r2SCAN meta-GGA predicts that Zr3Ir2PdZnGa2 in Amm2 has an average QTAIM atomic volume of Zr of 13.5 Å3, an average QTAIM atomic volume of Ir of 23.9 Å3, an average QTAIM atomic volume of Pd of 20.1 Å3, an average QTAIM atomic volume of Zn of 14.8 Å3 and an average QTAIM atomic volume of Ga of 15.6 Å3.
r2SCAN+U+rVV10 predicts that triclinic CuSO4·H2O in P-1, no. 2 has an average QTAIM atomic volume of Cu of 9.3 Å3, an average QTAIM atomic volume of H of 1.5 Å3, an average QTAIM atomic volume of S of 3.4 Å3 and an average QTAIM atomic volume of O of 14.0 Å3.
r2SCAN+U predicts that monoclinic Fe3(PO4)2(OH)2 in P21/c, no. 14 has an average QTAIM atomic volume of Fe of 8.3 Å3, an average QTAIM atomic volume of H of 1.8 Å3, an average QTAIM atomic volume of P of 2.8 Å3 and an average QTAIM atomic volume of O of 14.5 Å3.
r2SCAN meta-GGA predicts that Y4RuZn3 in Pmmm has an average QTAIM atomic volume of Y of 16.7 Å3, an average QTAIM atomic volume of Ru of 29.4 Å3 and an average QTAIM atomic volume of Zn of 26.1 Å3.
r2SCAN meta-GGA gives orthorhombic barium hydroxide chloride (Ba(OH)Cl) in Pnma, no. 62 an average QTAIM atomic volume of Ba of 24.6 Å3, an average QTAIM atomic volume of O of 16.3 Å3, an average QTAIM atomic volume of H of 2.4 Å3 and an average QTAIM atomic volume of Cl of 29.3 Å3.
r2SCAN+rVV10 gives monoclinic C6H12O in Pc, no. 7 an average QTAIM atomic volume of C of 7.9 Å3, an average QTAIM atomic volume of H of 6.3 Å3 and an average QTAIM atomic volume of O of 16.0 Å3.
r2SCAN meta-GGA predicts that tetragonal YSc2CBi in P4/mmm, no. 123 has an average QTAIM atomic volume of Y of 16.0 Å3, an average QTAIM atomic volume of Sc of 12.7 Å3, an average QTAIM atomic volume of C of 19.1 Å3 and an average QTAIM atomic volume of Bi of 42.6 Å3.
r2SCAN meta-GGA gives cubic potassium hexahydridosilicate in Fm-3m, no. 225 an average QTAIM atomic volume of K of 19.9 Å3, an average QTAIM atomic volume of Si of 4.4 Å3 and an average QTAIM atomic volume of H of 12.0 Å3.
r2SCAN meta-GGA predicts that trigonal Mg2Rh3Bi in P-3m1, no. 164 has an average QTAIM atomic volume of Mg of 5.3 Å3, an average QTAIM atomic volume of Rh of 22.0 Å3 and an average QTAIM atomic volume of Bi of 19.4 Å3.
r2SCAN meta-GGA gives tetragonal Li5Pt2Si in P-4m2, no. 115 an average QTAIM atomic volume of Li of 3.4 Å3, an average QTAIM atomic volume of Pt of 37.1 Å3 and an average QTAIM atomic volume of Si of 15.4 Å3.
r2SCAN meta-GGA predicts that rhombohedral Na4LiNp3N8 in R-3m, no. 166 has an average QTAIM atomic volume of Na of 8.9 Å3, an average QTAIM atomic volume of Li of 3.7 Å3, an average QTAIM atomic volume of Np of 15.3 Å3 and an average QTAIM atomic volume of N of 17.0 Å3.
r2SCAN meta-GGA predicts that monoclinic Yb5Co4Si14 in P21/c, no. 14 has an average QTAIM atomic volume of Yb of 14.5 Å3, an average QTAIM atomic volume of Co of 13.4 Å3 and an average QTAIM atomic volume of Si of 17.2 Å3.
r2SCAN meta-GGA predicts that rhombohedral Hf2Mn3Al in R-3m, no. 166 has an average QTAIM atomic volume of Hf of 16.4 Å3, an average QTAIM atomic volume of Mn of 17.1 Å3 and an average QTAIM atomic volume of Al of 13.8 Å3.
r2SCAN meta-GGA predicts that hexagonal Sr2PdIn3 in P63/mmc, no. 194 has an average QTAIM atomic volume of Sr of 20.7 Å3, an average QTAIM atomic volume of Pd of 27.4 Å3 and an average QTAIM atomic volume of In of 29.3 Å3.
r2SCAN+rVV10 predicts that orthorhombic KNaCe2S4 in Imma, no. 74 has an average QTAIM atomic volume of K of 19.5 Å3, an average QTAIM atomic volume of Na of 10.4 Å3, an average QTAIM atomic volume of Ce of 20.5 Å3 and an average QTAIM atomic volume of S of 34.9 Å3.
r2SCAN meta-GGA predicts that SrAg2ZnSn in Imm2 has an average QTAIM atomic volume of Sr of 20.4 Å3, an average QTAIM atomic volume of Ag of 24.6 Å3, an average QTAIM atomic volume of Zn of 19.5 Å3 and an average QTAIM atomic volume of Sn of 28.0 Å3.
r2SCAN meta-GGA predicts that monoclinic BaSr3Np2N6 in C2/m, no. 12 has an average QTAIM atomic volume of Ba of 24.0 Å3, an average QTAIM atomic volume of Sr of 18.3 Å3, an average QTAIM atomic volume of Np of 17.2 Å3 and an average QTAIM atomic volume of N of 16.8 Å3.
r2SCAN+rVV10 gives Ba2Hf3S8 in C2/m an average QTAIM atomic volume of Ba of 28.3 Å3, an average QTAIM atomic volume of Hf of 12.3 Å3 and an average QTAIM atomic volume of S of 31.8 Å3.
r2SCAN meta-GGA gives monoclinic La8Co3Ni2 in C2/m, no. 12 an average QTAIM atomic volume of La of 30.1 Å3, an average QTAIM atomic volume of Co of 25.6 Å3 and an average QTAIM atomic volume of Ni of 26.7 Å3.
r2SCAN+rVV10 gives triclinic C6H14S2Te in P-1, no. 2 an average QTAIM atomic volume of C of 9.2 Å3, an average QTAIM atomic volume of H of 7.0 Å3, an average QTAIM atomic volume of Te of 35.1 Å3 and an average QTAIM atomic volume of S of 26.8 Å3.
r2SCAN meta-GGA gives orthorhombic SrYSi2 in Amm2, no. 38 an average QTAIM atomic volume of Sr of 19.3 Å3, an average QTAIM atomic volume of Y of 19.3 Å3 and an average QTAIM atomic volume of Si of 29.7 Å3.
r2SCAN meta-GGA gives tetragonal MgZnSi2As4 in I-4, no. 82 an average QTAIM atomic volume of Mg of 6.9 Å3, an average QTAIM atomic volume of Zn of 16.2 Å3, an average QTAIM atomic volume of Si of 13.6 Å3 and an average QTAIM atomic volume of As of 32.3 Å3.
r2SCAN meta-GGA predicts that LiCu2Ge in Fm-3m has an average QTAIM atomic volume of Li of 3.0 Å3, an average QTAIM atomic volume of Cu of 14.3 Å3 and an average QTAIM atomic volume of Ge of 17.9 Å3.
r2SCAN+rVV10 predicts that orthorhombic La3MgN in Pmmm, no. 47 has an average QTAIM atomic volume of La of 29.3 Å3, an average QTAIM atomic volume of Mg of 36.0 Å3 and an average QTAIM atomic volume of N of 14.8 Å3.
r2SCAN meta-GGA predicts that rhombohedral Ta2Cr3Si in R-3m, no. 166 has an average QTAIM atomic volume of Ta of 15.1 Å3, an average QTAIM atomic volume of Cr of 12.0 Å3 and an average QTAIM atomic volume of Si of 15.3 Å3.
r2SCAN+rVV10 predicts that monoclinic Ba3Ge2N2 in P21/m, no. 11 has an average QTAIM atomic volume of Ba of 28.1 Å3, an average QTAIM atomic volume of Ge of 29.9 Å3 and an average QTAIM atomic volume of N of 17.4 Å3.
r2SCAN meta-GGA gives monoclinic Mo6Fe3PtN2 in P21, no. 4 an average QTAIM atomic volume of Mo of 13.6 Å3, an average QTAIM atomic volume of Fe of 11.9 Å3, an average QTAIM atomic volume of Pt of 18.9 Å3 and an average QTAIM atomic volume of N of 8.6 Å3.
r2SCAN meta-GGA gives skutterudite LaOs4Sb12 an average QTAIM atomic volume of La of 23.6 Å3, an average QTAIM atomic volume of Os of 21.7 Å3 and an average QTAIM atomic volume of Sb of 25.0 Å3.
r2SCAN meta-GGA predicts that tetragonal LaPt2O4 in I41/a, no. 88 has an average QTAIM atomic volume of La of 17.3 Å3, an average QTAIM atomic volume of Pt of 15.5 Å3 and an average QTAIM atomic volume of O of 10.9 Å3.
r2SCAN meta-GGA gives tetragonal CeRuSi3 in I4mm, no. 107 an average QTAIM atomic volume of Ce of 19.4 Å3, an average QTAIM atomic volume of Ru of 20.9 Å3 and an average QTAIM atomic volume of Si of 15.7 Å3.
r2SCAN meta-GGA predicts that cubic TmNi4Cd in F-43m, no. 216 has an average QTAIM atomic volume of Tm of 13.6 Å3, an average QTAIM atomic volume of Ni of 13.1 Å3 and an average QTAIM atomic volume of Cd of 16.6 Å3.
r2SCAN meta-GGA gives orthorhombic SrCa4Rh2 in Ima2, no. 46 an average QTAIM atomic volume of Sr of 29.4 Å3, an average QTAIM atomic volume of Ca of 22.9 Å3 and an average QTAIM atomic volume of Rh of 49.4 Å3.